{"formula": "KYO2", "sg": "Fd-3m", "xc": "DFT-r2SCAN", "magnetization M [μB/atom]": 0.00}
{"formula": "Pb2InNbO6 (lead indium niobate)", "sg": "Cm", "xc": "DFT-HSE06", "magnetization M [μB/atom]": 0.00}
{"formula": "CsLi5Se3", "sg": "P4/nmm", "xc": "DFT-PBE", "magnetization M [μB/atom]": 0.00}
{"formula": "Ni4TeSe3S4", "sg": "R3", "xc": "DFT-r2SCAN", "magnetization M [μB/atom]": 0.00}
{"formula": "Sr2NiRhO6", "sg": "Fm-3m", "xc": "r²SCAN+U", "magnetization M [μB/atom]": 0.00}
{"formula": "Rb2Zn3GaP4", "sg": "C222", "xc": "DFT-r2SCAN", "magnetization M [μB/atom]": 0.00}
{"formula": "KLaMo2O6", "sg": "Fm-3m", "xc": "DFT-r2SCAN", "magnetization M [μB/atom]": 0.00}
{"formula": "KNi2F8", "sg": "P-1", "xc": "r²SCAN+rVV10", "remark": "the magnetic order is undecided", "magnetization M [μB/atom]": 0.09}